First-principles data

At the r2SCAN+rVV10 level, Pnnm CuSe2(010) on Fm-3m CaF2(111) (remark: this method failed a lab check: work of separation) shows a W$_{sep}$ of 0.236 J/m2.
At the r2SCAN level, SmCdB5O10 (P21/c) shows a per-atom electron population of the occupied Sm(5d) states of 1.1, a Sm 5d-band center vs. VBM (occupied states) of -2.93 eV, a per-atom electron population of the occupied Cd(4d) states of 9.9, a Cd 4d-band center vs. VBM (occupied states) of -5.89 eV, a per-atom electron population of the occupied B(2p) states of 1.1 and a B 2p-band center vs. VBM (occupied states) of -5.23 eV.